First-principles data

[PBEsol] Mn2ZrGe2 (I4/mmm, tetragonal), (100) face, 5.6 Å thick layer (remark: doubtful): density of states within about 0.2 eV of the Fermi energy = 0.897 states/eV per atom
[r2SCAN+rVV10] SrMnGaP (P4/nmm): ε1 at 633 nm = -3.2, imaginary part of the dielectric function at 633 nm = 6.6
[r2SCAN with HSE06 band edges] Zn4B6O13 (I-43m, cubic), O vacancy defect, on the 24g position, fractional coordinates 0.14, 0.14, 0.42 (remark: further charges may be stable): 300 K emission peak width (FWHM) for capture of a VBM hole by the 0 charge state = 0.94 eV
[r2SCAN] Sc3ZnAl3 (Imm2): free-carrier plasma frequency = 3.64 eV, root-mean-square Fermi velocity = 3.97 ×10⁵ m/s, resistivity–mean free path product (ρλ) = 15.8 ×10⁻¹⁶ Ω m², smallest intraband plasma frequency = 2.70 eV, maximum plasma energy ħω_p = 4.74 eV, resistivity scaling figure of merit ρλ for the best axis = 10.2 ×10⁻¹⁶ Ω m²
[r2SCAN] Ba6Au3Bi (P21/m): Bi 6p orbital occupancy per atom = 4.9, occupied Bi 6p band centre relative to EF = -1.78 eV
[r2SCAN] Ag2O3 (Fdd2, orthorhombic), under uniaxial strain of +1.5% in the [001] direction (remark: without LO-TO splitting): highest optical phonon frequency at Γ = 578 1/cm
[r2SCAN] V2Ru5Ge (Pbam, orthorhombic): 3d-projected local density of states at the Fermi level per eV per vanadium atom = 0.46, 4d-projected local density of states at the Fermi level per eV per ruthenium atom = 0.57, 4s-projected local density of states at the Fermi level per eV per germanium atom = 0.026, 4p-projected local density of states at the Fermi level per eV per germanium atom = 0.068
[r2SCAN+rVV10] BaIn2Te4 (Cccm, orthorhombic): average Bader volume per Ba atom = 29.3 Å^3, average Bader volume per In atom = 22.5 Å^3, average Bader volume per Te atom = 45.9 Å^3
[r2SCAN] Sr2CrPt4Ge3 (P-4m2, tetragonal): computed energy gap including spin-orbit interaction = 0.00 eV
[r2SCAN] CaRu2O6 (P-31m), (10-11) surface, ending in O over O and Ru: vertical relaxation of surface oxygen (negative towards the centre of the slab) = 0.00 Å
[r2SCAN+U] ZnFeNpO6 (P-31c, trigonal): Curie–Weiss temperature = -32 K
[PET-MAD-S 1.6 (machine-learned potential)] Y2La4Pd3Pt3 (I4/mmm, tetragonal): bulk modulus = 87 GPa
[optB86b-vdW] Mg2ZnTe3 (Cc, monoclinic): dominant facet family's share of the equilibrium crystal shape (ECS) area = 33 %, sphericity of the equilibrium crystal shape = 0.90
[r2SCAN+rVV10] film of hexagonal Mg (0001) on monoclinic TaSb2 (10-1): separation work = 1.07 J/m², minimum interfacial distance = 2.72 Å, ΔΦ (Mg relative to TaSb2) = -1.04 eV
[r2SCAN] CsFeUN3 (P21/m, monoclinic): ΔE to next VB (same spin) = 0.06 eV
[r2SCAN] Ni4Sb3Se5 (R3, rhombohedral): bare Drude plasma energy = 2.88 eV, smallest principal Drude plasma energy ħω_p = 2.68 eV, lowest plasmon energy = 6.20 eV, total solar absorptance of an opaque surface = 44 %, visible light transmittance of a 10 nm film = 21 %, hyperbolic window width = 0.00 eV
[HSE06] PdAuIn (Imma, orthorhombic), keeping the NiAuIn lattice (remark: without LO-TO splitting): highest optical phonon frequency at Γ = 286 1/cm
[r2SCAN+U] Mn2TiO4 (P4322): average on-site IFC (Mn) = 147 N/m, average on-site IFC (Ti) = 313 N/m, average on-site IFC (O) = 182 N/m
[PBEsol+DMFT] Fe6CoPt2Ni (P4mm, tetragonal), at a pressure of 7.5 GPa: largest long-lived d-shell local moment in the paramagnetic state = 2.639 μ_B, max. instantaneous d moment = 2.848 μ_B
[r2SCAN] Sc6ZrS8 (Fm-3m, cubic): principal EFG component Vzz at the Sc site = -0.71 ×10²¹ V/m², η of the EFG at Sc = 0.40, absolute value of the nuclear quadrupole coupling constant of scandium = 3.80 MHz, highest Sc NQR frequency = 0.801 MHz, principal EFG component Vzz at the Zr site = 0.00 ×10²¹ V/m²
[DD-PBE0] GaAl4As2Sb3 (I-4m2, tetragonal), (001) in-plane biaxial strain of -1%: computed band gap = 1.3 eV
[r2SCAN] SrAg2GaSn (I4mm, tetragonal): density of states at the Fermi level with spin-orbit coupling = 0.41 per eV per atom
[r2SCAN] CaAl2F8 (C2/c): hole effective mass along b = 3.9 m_0, hole mass along an axis tilted 3° from [10−1] = 10 m_0, hole mass along an axis tilted 10° from [101] = 16 m_0
[mBEEF] B2 CoGa (Pm-3m): computed band gap = 0.0 eV